We ran GFN1-xTB (tight binding) on cubic BAs (F-43m) and found that its electron band mass is 0.35 m_e. When zinc telluride (ZnTe) (F-43m) (biaxially strained by -2.4% in the (001) plane) is calculated with DFT-LDA, the electron band mass is 0.08 m_e. Measurements on unstrained ZnTe (F-43m) find an electron mass of 0.12 m_e (average weighted mass). We ran r2SCAN meta-GGA on B2NP (P-4m2) and found that its electron band mass is 0.31 m_e. We ran r2SCAN+rVV10 on wurtzite BP (P63mc) and found that its electron band mass is 0.33 m_e. Measurements on BP (zincblende, F-43m) find an electron mass of 0.67 m_e (300 K). We ran DFT-LDA on MgZn2Te3 (P3m1) (with the lattice vectors of MgCd2Te3) and found that its electron band mass is 0.07 m_e. When Y2InN3 (P-3m1) (with the lattice vectors of Sc2InN3) is calculated with SCAN, the electron band mass is 0.41 m_e. We ran DFT (PBEsol) on zinc blende ZnS (F-43m) (biaxially strained by -1.5% in the (001) plane) and found that its electron band mass is 0.17 m_e. Experimentally, unstrained ZnS (cubic, F-43m) has an electron mass of 0.34 m_e. We ran r2SCAN meta-GGA on MgSc2O4 (Pnma) and found that its electron band mass is 2.13 m_e. We ran rVV10 on GeSb2S2Te2 (R3m) (remark: doubtful) and found that its electron band mass is 0.19 m_e. When rutile tin dioxide (P4_2/mnm) is calculated with DFT (PBE), the electron band mass is 0.18 m_e. Experimentally, SnO2 (P42/mnm) has an electron mass of 0.3 m_e (density-of-states). We ran r2SCAN+rVV10 on a two-dimensional structure of In5GaTe2Se4 (Cm) (1-layer slab) and found that its electron band mass is 0.19 m_e. When AlIn2P2As (I-4m2) is calculated with PBE+D3(BJ), the electron band mass is 0.09 m_e. When half-Heusler ScNiSb (F-43m) is calculated with rSCAN, the electron band mass is 0.81 m_e. We ran WC on ScAlAs2 (P3m1) and found that its electron band mass is 0.71 m_e. When zinc-blende InP (F-43m) (+0.75% biaxial strain in the (001) plane) is calculated with DFT-LDA, the electron band mass is 0.03 m_e. When unstrained InP (zincblende, F-43m) is measured, the electron mass is 0.0765 m_e. When antifluorite rubidium telluride (Fm-3m) is calculated with DFT (PBE), the electron band mass is 0.30 m_e. We ran r2SCAN meta-GGA on alpha-Zr2N2S and found that its electron band mass is 0.44 m_e. We ran r2SCAN meta-GGA on HfSiC2 (R3m) (-1% uniaxial deformation along [0001]) (remark: doubtful) and found that its electron band mass is 0.48 m_e. When rock salt calcium oxide (Fm-3m) (-0.8% uniaxial deformation along [111]) is calculated with rev-vdW-DF2, the electron band mass is 0.55 m_e. Experimentally, unstrained CaO (phase not stated) has an electron mass of 0.5 m_e (700 K, Hall mobility). When cubic gallium phosphide (biaxially strained by +2.4% in the (001) plane) is calculated with DFT-LDA, the electron band mass is 0.31 m_e. In the lab, GaP (F-43m) shows an electron mass of 0.25 m_e (n-type, cyclotron mass, B along [100], pulsed-field cyclotron resonance). When InAl2N3 (I-4m2) is calculated with DFT-LDA, the electron band mass is 0.22 m_e. When BaMn2Bi2 (I4/mmm) is calculated with r2SCAN meta-GGA, the electron band mass is 0.42 m_e. When Li2CP2 (I4/mmm) is calculated with DFT-LDA (remark: doubtful), the electron band mass is 0.27 m_e. When BeSc2P2S (P-6m2) is calculated with DFT (PBEsol), the electron band mass is 0.61 m_e. We ran DFT-LDA on LiCrC2O6 (R32) (remark: doubtful) and found that its electron band mass is 5.71 m_e. When GaBP2 (P3m1) is calculated with DFT (PBE), the electron band mass is 0.32 m_e. When HgZn2SeTe2 (I-4m2) is calculated with DFT (PBEsol) (remark: doubtful: the gap is so narrow that the bands may be inverted), the electron band mass is 0.03 m_e. We ran r2SCAN+rVV10 on CaP2Br2 (P2_1) and found that its electron band mass is 0.51 m_e. We ran DFT (PBE) on InGaZnO4 (R3m) (-0.75% biaxial strain in the (0001) plane) and found that its electron band mass is 0.18 m_e. In the lab, unstrained InGaZnO4 (amorphous) shows an electron mass of 0.34 m_e. When ScCl3 (Pm-3m) is calculated with MS2 (remark: doubtful), the electron band mass is 0.85 m_e. When CuAu-ordered Ga2AsP (P-4m2) is calculated with DFT (PBEsol), the electron band mass is 0.07 m_e. We ran r2SCAN+D4 on IrTe6I3 (R-3c) and found that its electron band mass is 0.30 m_e.